compound, symmetry, functional, minimum direct gap minus fundamental gap from HSE06 with spin-orbit coupling [eV], spin–orbit lowering of the HSE06 gap Eg [eV]
anatase-type ZrO2, I41/amd, HSE06 with spin-orbit coupling, 0.22, 0.00